Calculated properties

compound; space group; theory; result
Si2CO6; C2; PBE; "unit cell volume 192.5 Å³; number of atoms in the cell 18"
ordered AlP₀.₂₅As₀.₇₅; R3m, no. 160; PET-OMat-S (machine-learned potential); "unit cell volume (hexagonal axes, 24 atoms) 548.3 Å³; volume per atom 22.85 Å³"
titanium niobium oxide (TiNbO₄); Imm2, no. 44; PBE; unit cell volume (Z = 2) 221.6 Å³
RbNbO(SO₄)₂; Pnma, no. 62; r²SCAN; unit cell volume (Z = 4) 787.8 Å³
NbTi3C4; Pmmm; PET-OMAD-S (machine-learned potential); "unit cell volume (8 atoms) 81.41 Å³; volume per atom 10.18 Å³"
NaSr2IO6; P21/c; r²SCAN; "unit cell volume (Z = 2) 272.0 Å³; volume per atom 13.60 Å³"
cesium rubidium oxide (Cs₂Rb₄O); I4/mmm, no. 139; r²SCAN; "unit cell volume (Z = 2) 983.2 Å³; volume per atom 70.23 Å³"
Ge₂ZrSiO₆; Pmm2, no. 25; PET-MAD-S 1.6 (machine-learned potential); "unit cell volume 124.2 Å³; number of atoms in the cell 10"